Computed values

DFT (r2SCAN) gives rhombohedral YSc2Pd4In in R-3m, #166 an Y 4d contribution to N(EF) in states per eV per Y atom of 0.61, a Sc 3d contribution to N(EF) in states per eV per Sc atom of 0.68, a Pd 4d contribution to N(EF) in states per eV per Pd atom of 0.19, an In 5s contribution to N(EF) in states per eV per In atom of 0.087 and an In 5p contribution to N(EF) in states per eV per In atom of 0.46. DFT (r2SCAN) gives tetragonal Zr6CuAg in I4/mmm, #139 a Zr 4d contribution to N(EF) in states per eV per Zr atom of 0.63, a Cu 3d contribution to N(EF) in states per eV per Cu atom of 0.063 and an Ag 4d contribution to N(EF) in states per eV per Ag atom of 0.040. DFT (r2SCAN) predicts that orthorhombic CeNiGa2 in Cmmm, #65 has a Ce 5d contribution to N(EF) in states per eV per Ce atom of 0.71, a Ce 4f contribution to N(EF) in states per eV per Ce atom of 1.13, a Ni 3d contribution to N(EF) in states per eV per Ni atom of 0.45, a Ga 4s contribution to N(EF) in states per eV per Ga atom of 0.017 and a Ga 4p contribution to N(EF) in states per eV per Ga atom of 0.37. DFT (r2SCAN) gives Sm3Ru in Pnma a Sm 5d contribution to N(EF) in states per eV per Sm atom of 0.79 and a Ru 4d contribution to N(EF) in states per eV per Ru atom of 0.38. DFT (r2SCAN) gives cubic Sc4CuAg in F-43m, #216 a Sc 3d contribution to N(EF) in states per eV per Sc atom of 1.12, a Cu 3d contribution to N(EF) in states per eV per Cu atom of 0.079 and an Ag 4d contribution to N(EF) in states per eV per Ag atom of 0.066.